Computed values

ScLiK2H6 (#225) / HSE06+D3 / energy of formation: -0.4 eV per atom
Ti3CN2 (#139) / optB88-vdW (remark: doubtful: it includes the strain energy of another functional's geometry) / energy of formation: -1.7 eV per atom